Simulation summary

HSE06 gives lanthanum scandium indium telluride (La2ScIn3Te6) (No. 8) a cell volume of 861.5 Å³, a number of formula units Z of 2 and a volume per atom of 35.90 Å³.
r2SCAN+rVV10 predicts that potassium cerium zinc selenide (KCeZnSe3) (No. 63) has a cell volume of 683.5 Å³, a number of formula units Z of 4 and a volume per atom of 28.48 Å³.
PBE predicts that BrH5Rb2Sn2 (No. 123) has a cell volume (Z = 1) of 227.3 Å³.
r2SCAN+D3(BJ)-ATM predicts that rutile O2V has a cell volume (6 atoms) of 58.04 Å³.
r2SCAN predicts that lithium neptunium sulfide (Li4Np3S8) (No. 166) has a cell volume (hexagonal axes, 45 atoms) of 1046 Å³.
r2SCAN predicts that CuHg2GaTe4 (I-4) has a cell volume of 497.7 Å³ and a number of formula units Z of 2.
PBEsol predicts that ClNNi2 (No. 115) has a cell volume (Z = 1) of 49.71 Å³.
r2SCAN gives sodium rhodium hydride (NaRhH3) (No. 221) a cell volume of 43.10 Å³ and a number of formula units Z of 1.
r2SCAN gives silver copper sulfide (Ag3CuS2) (No. 88) a cell volume of 922.1 Å³, a number of formula units Z of 8 and a volume per atom of 19.21 Å³.
MACE-MPA-0 (machine-learned potential) predicts that oP10-B4Cr has a cell volume (10 atoms) of 74.70 Å³.
r2SCAN predicts that Al2PSb (No. 166) has a cell volume (hexagonal axes) of 234.6 Å³, a number of atoms in the cell of 12 and a volume per atom of 19.55 Å³.
r2SCAN+U predicts that copper aluminum fluoride (Cu5Al3F24) (No. 10) has a cell volume (32 atoms) of 474.2 Å³ and a volume per atom of 14.82 Å³.
PBEsol gives the Hf-Nb-Zn compound HfNbZn6 (No. 123) a cell volume (8 atoms) of 121.0 Å³ and a volume per atom of 15.12 Å³.
r2SCAN predicts that ZrCd3 (Pm-3m) has a cell volume (Z = 1) of 84.54 Å³ and a volume per atom of 21.13 Å³.
r2SCAN predicts that NbMo5 (P-3m1) has a cell volume of 95.80 Å³ and a number of formula units Z of 1.
vdW-DF2 predicts that C15 CaIr2 has a cell volume of 472.2 Å³ and a number of formula units Z of 8.
PBEsol gives BiNbO4 (Cmmm) a cell volume of 168.1 Å³, a number of formula units Z of 2 and a volume per atom of 14.01 Å³.
PET-OMAD-S (machine-learned potential) gives the Pd-Hg compound Pd5Hg (No. 156) a cell volume of 184.9 Å³ and a number of atoms in the cell of 12.
PET-OMAD-S (machine-learned potential) gives orthorhombic Cl2Pb a cell volume (12 atoms) of 307.7 Å³.
r2SCAN gives Sr3Zn3Cd2InGa6 (C2) a cell volume (30 atoms) of 656.7 Å³ and a volume per atom of 21.89 Å³.
HSE06 gives tungsten oxide (WO3) (No. 113) a cell volume (Z = 4) of 221.8 Å³ and a volume per atom of 13.86 Å³.
PBEsol gives samarium niobium vanadium oxide (Sm2NbVO8) (No. 82) a cell volume (Z = 2) of 300.0 Å³.
BLYP predicts that B1 CdO has a cell volume (Z = 4) of 113.4 Å³.
r2SCAN0 gives lanthanum zinc oxide (La4Zn3O9) (No. 62) a cell volume (64 atoms) of 877.4 Å³.
PBEsol predicts that A15 Mo3Si (No. 223) has a cell volume of 115.2 Å³, a number of formula units Z of 2 and a volume per atom of 14.40 Å³.
LDA gives NaO3At (R3c) a cell volume (hexagonal axes, 30 atoms) of 426.6 Å³.
PBEsol gives CIn2N3Zr2 (No. 123) a cell volume of 100.7 Å³ and a number of atoms in the cell of 8.
BEEF-vdW predicts that VZnHgGa (Pmmm) has a cell volume (4 atoms) of 66.06 Å³ and a volume per atom of 16.52 Å³.
PBE+D3(BJ) gives indium gallium selenide (InGaSe2) (No. 8) a cell volume of 590.1 Å³, a number of formula units Z of 6 and a volume per atom of 24.59 Å³.
r2SCAN gives the Ti-Co-Be compound TiCo2Be (No. 166) a cell volume (hexagonal axes, Z = 9) of 410.8 Å³.
HSE06 predicts that indium bismuth tantalum oxide (InBiTa2O8) (No. 2) has a cell volume of 305.6 Å³ and a number of formula units Z of 2.
HISS gives calcium tin arsenide (Ca2Sn3As) (No. 8) a cell volume (24 atoms) of 649.0 Å³ and a volume per atom of 27.04 Å³.